First-principles data

crystal  symmetry  case  theory  remark  result
PtIrMnTa  Pmmm  -  r2SCAN + SOC  -  Pt orbital moment for magnetization along the c axis 0.012 Bohr magnetons
Au6Sr3Ge2Si  P-3m1  -  r²SCAN  -  absorptive part of the interband relative permittivity at 0.5 eV 14; absorptive part of the interband relative permittivity at 0.75 eV 12; absorptive part of the interband relative permittivity at 1 eV 14; absorptive part of the interband relative permittivity at 1.25 eV 14; absorptive part of the interband relative permittivity at 1.5 eV 16; absorptive part of the interband relative permittivity at 2 eV 18
BiYO3  R3c  yttrium vacancy defect, in the growth that favours it most  r2SCAN with HSE06 band edges  -  defect formation energy at mid-gap 1.15 eV
Li4Co3VP4O16  Pm  -  r2SCAN+U  -  zz component of the V electric-field-gradient tensor in its principal axis system 1.03 ×10²¹ V/m²; quadrupole asymmetry parameter for vanadium 0.26; V NQCC (absolute value) 1.29 MHz; highest nuclear quadrupole resonance frequency of vanadium 0.275 MHz
IrMoTa2(100) surface  P4_2/mmc  -  r²SCAN  -  surface energy σ 2.78 J/m^2
CaTl2Br8  C2/m  -  r2SCAN+rVV10  -  mean Bader atomic volume of thallium 24.0 Å3; mean Bader atomic volume of calcium 13.9 Å3; mean Bader atomic volume of bromine 39.4 Å3
V3C  Pnma  -  r²SCAN  -  unscreened Drude plasma energy 2.66 eV; lowest bare plasma energy over all polarisations 1.98 eV; lowest plasmon frequency 15.61 eV; α_s (opaque sample) 40 %; T_vis of a 10 nm film 16 %; spectral width of the hyperbolic regime 0.00 eV
Rh4NiCa2As3  P-4m2  -  r2SCAN + SOC  -  anisotropy constant K -0.34 MJ/m³; MAE -0.36 meV per magnetic atom; spin-only magnetisation 0.07 T
ScRbFr2Cl6  Fm-3m  -  r2SCAN+rVV10 shifted to the HSE06 gap  -  direct absorption edge (α = 10 μm⁻¹) 6.04 eV; direct optical absorption coefficient α at λ = 589 nm 0.00 per μm; theoretical maximum power conversion efficiency of a 0.5 μm thick solar cell from direct absorption 0.0 %
monoclinic WY2O6  -  -  HSE  -  calculated min. direct gap 4.89 eV
Hf2N2Se  P6_3/mmc  p-type conduction  r2SCAN + SOC  The undoped crystal's own electrons and holes change the coefficient by 10 μV/K or more up to 10¹⁸ per cm³ at 900 K, and the second set's often at heavier doping and lower temperature too. Those values hang on the gap, and on giving electrons and holes the same relaxation time. r2SCAN usually makes a gap too narrow  thermoelectric power (TEP) at room temperature with doping of 1e+18 per cubic centimetre 412 μV/K; thermoelectric power (TEP) at room temperature with doping of 1e+19 per cubic centimetre 227 μV/K; thermoelectric power (TEP) at room temperature with doping of 1e+20 per cubic centimetre 101 μV/K; thermoelectric power (TEP) at room temperature with doping of 1e+21 per cubic centimetre 36 μV/K
Pt14RhFe  Amm2  -  r²SCAN  -  calculated fundamental gap including spin–orbit effects 0.00 eV